Computed values

1. Rb₂KTl₃F₆ in C2/m: r2SCAN meta-GGA energy above hull 29 meV/atom, cohesive energy 3.51 eV/atom, density 6.05 g/cm³, formation energy with spin-orbit coupling -2.312 eV/atom
2. RbHCl₂ in R-3m: r2SCAN+rVV10 energy above hull 63 meV/atom, cohesive energy 2.89 eV/atom, density 1.93 g/cm³